Simulation summary

hexagonal La2O2S / SevenNet-l3i5 (machine-learned potential) / volume of the conventional unit cell (5 atoms) 99.76 Å³ / volume per atom 19.95 Å³
MgMn2O4 in Fddd, #70 / SevenNet-l3i5 (machine-learned potential) (remark: doubtful) / unit cell volume (56 atoms) 639.0 Å³
Si2H6BrCl in Cm / r2SCAN+D4 / unit cell volume (20 atoms) 336.8 Å³
ullmannite NiSbS / r2SCAN / conventional cell volume 208.9 Å³ / number of atoms in the cell 12 / volume per atom 17.41 Å³
cubic Ag2O / PBE / unit cell volume 112.1 Å³ / number of formula units Z 2 / volume per atom 18.69 Å³
GeZr2C2Sn in I-4m2, #119 / r2SCAN / unit cell volume 233.0 Å³ / number of formula units Z 2
SrScAl4 in F-43m, #216 / r2SCAN / conventional cell volume (Z = 4) 494.6 Å³ / volume per atom 20.61 Å³
InAl4As2Sb3 in Cm, #8 / LC-ωPBE / cell volume V 527.7 Å³ / number of formula units Z 2
CsYS2 in R-3m / r2SCAN / volume of the conventional unit cell (hexagonal axes, Z = 3) 349.9 Å³ / volume per atom 29.16 Å³
Mo2SiSe6 in P2, #3 / r2SCAN+D4 / conventional cell volume (Z = 2) 471.8 Å³ / volume per atom 26.21 Å³
Cu3Al in I4/mmm, #139 / HSE06 / cell volume V 99.75 Å³ / number of atoms in the cell 8 / volume per atom 12.47 Å³
Cu2GaTe3 in Cc / r2SCAN+rVV10 / unit-cell volume (24 atoms) 625.7 Å³
GaN in P63/mmc / LDA / unit cell volume (Z = 2) 61.50 Å³
altaite (PbTe) / r2SCAN / volume of the conventional unit cell 277.7 Å³ / number of atoms in the cell 8
Ag3ScGeO5 in P21/c / r2SCAN / cell volume (Z = 4) 536.4 Å³
SrCaRu2O6 in I-42m, #121 / r2SCAN / unit cell volume 236.2 Å³ / number of formula units Z 2
Ti3NbN4 in P-3m1, #164 / r2SCAN / volume of the unit cell (Z = 2) 156.3 Å³ / volume per atom 9.770 Å³
AuIn8Sb in C222, #21 / SevenNet-l3i5 (machine-learned potential) / unit cell volume (Z = 2) 550.4 Å³
Hf5NbC6 in C2/m, #12 / PET-MAD-S 1.6 (machine-learned potential) / volume of the unit cell 293.5 Å³ / number of formula units Z 2
chalcopyrite ZnGeP2 / PBEsol / volume of the conventional unit cell (Z = 4) 314.3 Å³
Cr2NiB2 in Immm / MACE-MPA-0 (machine-learned potential) / unit cell volume (Z = 2) 87.30 Å³
zinc-blende AlP / MACE-MPA-0 (machine-learned potential) / volume of the unit cell (8 atoms) 165.4 Å³ / volume per atom 20.68 Å³
Mg3Rh2Cu in P4/mmm, #123 / PET-OMAD-S (machine-learned potential) / volume of the conventional unit cell (Z = 1) 88.45 Å³ / volume per atom 14.74 Å³
Ge3I4Br2 in Fdd2, #43 / r2SCAN+rVV10 / cell volume (72 atoms) 2501 Å³ / volume per atom 34.73 Å³
ZnTe in P63/mmc / LDA+SOC / conventional cell volume 89.29 Å³ / number of formula units Z 2
AgCu2Al3 in P2/m, #10 / PBEsol / volume of the unit cell 85.30 Å³ / number of formula units Z 1 / volume per atom 14.22 Å³
YNi2Ga in R-3m, #166 / r2SCAN / unit cell volume (hexagonal axes, Z = 3) 198.6 Å³
IrCuAl3 in I4mm, #107 / MACE-MPA-0 (machine-learned potential) / cell volume V 143.3 Å³ / number of atoms in the cell 10 / volume per atom 14.33 Å³
WZ AlAs / HSE06 / volume of the conventional unit cell 91.44 Å³ / number of atoms in the cell 4
YIn2N3 in P-3m1, #164 / r2SCAN+rVV10 / cell volume 79.02 Å³ / number of atoms in the cell 6
Sr2Co2O5 in Ima2 / LDA / unit-cell volume 433.4 Å³ / number of atoms in the cell 36
LuScNb2Si2 in Ima2, #46 / PBEsol / unit cell volume 891.9 Å³ / number of atoms in the cell 48